First-principles data

SrPdBi [P6_3/mmc, #194]
functional: r²SCAN
magnetic moment per formula unit: 0.14 μB

NaRhS2 [R-3m, #166]
functional: r²SCAN
magnetic moment: 0.00 μB/formula unit

Hf2ZrSe6 [P-31m, #162]
functional: r²SCAN
magnetic moment: 0.00 μB per formula unit

SrRuO3 (SRO) [Imma, #74]
functional: HSEsol
total magnetization per formula unit: 2.0 Bohr magnetons

defect antifluorite Li5FeO4
functional: r²SCAN+U
total magnetization per formula unit: 0.00 Bohr magnetons

LiRuO2 [Pnnm, #58]
functional: r²SCAN
net magnetic moment: 0.17 μB/formula unit

Rb2CoVCl6 [Pnnm]
functional: r²SCAN
magnetic moment per formula unit: 0.00 μB

CuGaF4 [R-3m, #166]
functional: PBE
total magnetization per formula unit: 0.11 Bohr magnetons

LaAuO [P4/nmm, #129]
functional: r²SCAN
net moment: 0.00 μB/formula unit

L12-ordered Mn3Ir
functional: PBEsol
total spin moment: 1.1 μB per formula unit

NaCrTe [P4/nmm, #129]
functional: r²SCAN+rVV10
total magnetization per formula unit: 0.00 Bohr magnetons

K2Ag2SnTe4 [Ibam, #72]
functional: r²SCAN
total magnetization per formula unit: 0.00 Bohr magnetons

SrCu11 [I4_1/amd, #141]
functional: r²SCAN
total magnetic moment per formula unit: 0.00 μB

Ni2Pt8Au [C2/m]
functional: r²SCAN
magnetic moment: 4.04 μB/formula unit

MgS2O7 (magnesium pyrosulfate) [P1, #1]
functional: HSE06
total magnetization per formula unit: 0.00 Bohr magnetons

RbLiRuF6 [P312, #149]
functional: HSEsol
net moment per formula unit: 2.00 μB

CsIr2Sb2 [I4/mmm, #139]
functional: r²SCAN+rVV10
magnetic moment: 0.00 μB/formula unit

Sc2Hf3O3 [P63/mmc]
functional: r²SCAN
total spin moment: 0.00 μB/formula unit

Be2Ge3O8 [P21/c]
functional: r²SCAN
net magnetic moment: 0.00 μB per formula unit

SrRuB [P4/nmm]
functional: vdW-DF3-opt2
net moment per formula unit: 0.00 μB

Ni2ZnSi [Fm-3m]
functional: r²SCAN
total magnetic moment: 0.00 μB per formula unit

FeCoPd [I4mm]
functional: PBEsol
remark: another spin order may be lower
total magnetic moment per formula unit: 4.75 μB

CsNaH2 [P4/nmm, #129]
functional: r²SCAN
net moment per formula unit: 0.00 μB

La2Pd6Zn [P-3m1, #164]
functional: r²SCAN
net moment per formula unit: 0.00 μB

V3Cu [Pm-3n, #223]
functional: PBEsol+SOC
remark: another spin order may be lower
magnetic moment per formula unit: 0.77 μB

Ca2In2Te3 [R-3m, #166]
functional: r²SCAN
magnetic moment per formula unit: 0.00 μB

MgAl2SiN4 [Pmn21]
functional: r²SCAN
magnetic moment: 0.00 μB/formula unit

LiMgCl3 [R-3, #148]
functional: r²SCAN+rVV10
net magnetic moment: 0.00 μB per formula unit

Lu2Zn17 [R-3m]
functional: r²SCAN
total spin moment: 0.00 μB per formula unit

EuSO4 [Cmcm]
functional: r²SCAN
remark: the magnetic order is undecided
total spin moment: 7.00 μB per formula unit

GaCl (gallium monochloride) [Fm-3m, #225]
functional: r²SCAN+U+rVV10
total spin moment per formula unit: 0.00 μB

ScMgZr2 [Fm-3m, #225]
functional: r²SCAN
net moment: 0.00 μB/formula unit